DFT results

| crystal | symmetry | case | method | remark | E_f [eV] |
|---|---|---|---|---|---|
| CuInAl4O8 | F-43m, #216 | neutral Cu antisite on the Al site (Cu_Al), relative to the pure elements, supercell of 56 atoms | r²SCAN+D3(BJ) | - | 5.23 |
| In4AlP4Sb | Cm, #8 | neutral In vacancy (V_In) (site 2 of 4), relative to the pure elements, supercell of 30 atoms | DFT (PBEsol) | doubtful | 3.65 |
| La2AgCu3As4 | P-4m2, #115 | neutral O in an interstitial position (O_i), relative to the pure elements, supercell of 30 atoms | HSE06 hybrid DFT | doubtful: it includes the strain energy of another functional's geometry | -1.64 |
| NbNi4P16 | C2/c | neutral P vacancy, site 8f at 0.21 0.44 0.05, P-rich | r2SCAN meta-GGA | - | 0.77 |
| InGa4AlAs6 | Pm, #6 | neutral In vacancy (V_In), relative to the pure elements, supercell of 48 atoms | vdW-DF3-opt2 | doubtful: it includes the strain energy of another functional's geometry | 2.32 |
| Cu2SnTe3 | Imm2 | neutral Cu vacancy, Cu-rich | r²SCAN+rVV10 | - | 0.17 |
| PuCl3 (plutonium(III) chloride) | P6_3/m, #176 | neutral Pu vacancy (V_Pu), 24-atom simulation cell, Pu-rich chemical potentials | DFT (PBEsol) | doubtful | 6.67 |
| TiTa3O6 | R-3, #148 | neutral H in an interstitial position (H_i), relative to the pure elements, supercell of 40 atoms | HSE06 hybrid DFT | doubtful: it includes the strain energy of another functional's geometry | 0.09 |
| ThTa2O7 | P-1, #2 | neutral O vacancy (V_O) (site 4 of 7), relative to the pure elements, supercell of 40 atoms | r²SCAN+D3(BJ)-ATM | doubtful: it includes the strain energy of another functional's geometry | 6.22 |
| Y2TiNbSi2 | P-4m2, #115 | neutral Si vacancy (V_Si), relative to the pure elements, supercell of 24 atoms | DFT (PBEsol) | - | 3.53 |
| Ag2ZnSnS2Te2 | Fmm2, #42 | neutral Sn antisite on the Te site (Sn_Te), relative to the pure elements, supercell of 32 atoms | HSE06 hybrid DFT | - | 0.74 |
| Tl2PbZrS4 | C2/c | neutral H interstitial, 32-atom cell, from the pure elements | HSE06 hybrid DFT | doubtful: it includes the strain energy of another functional's geometry | 1.72 |
| Nb2AsP | C2, #5 | neutral Nb vacancy (V_Nb) (site 2 of 4), relative to the pure elements, supercell of 36 atoms | r2SCAN meta-GGA | doubtful | 4.25 |
| Mg4Sc5Au | P4/mmm, #123 | neutral Mg vacancy (V_Mg) (8-fold site), relative to the pure elements, supercell of 40 atoms | r2SCAN meta-GGA | - | 2.00 |
| chalcopyrite ZnSiP2 | I-42d | neutral Si vacancy, Si-rich | r2SCAN meta-GGA | ends as P on Si's site beside a vacancy of P | 3.27 |
| Au2Cu3 | R-3m | neutral Au vacancy, 35-atom cell, Cu-rich | r²SCAN+SOC | doubtful: it includes the strain energy of another functional's geometry | 1.41 |